First-principles data

Within r²SCAN0, Mg3BN3 (space group P4/mmm, no. 123) (-1.5% biaxial strain in the (001) plane) is found to have a computed band-gap energy of 2.5 eV.